First-principles data

r²SCAN+rVV10 gives Fr2SnCl6 in Fm-3m a Vzz(Fr) of 0.00 ×10²¹ V/m², a Vzz(Sn) of 0.00 ×10²¹ V/m², a Vzz(Cl) of 16.5 ×10²¹ V/m², an EFG asymmetry parameter η at the Cl site of 0.00, a magnitude of the Cl quadrupole coupling constant of 32.7 MHz and a highest NQR transition frequency for Cl of 16.3 MHz.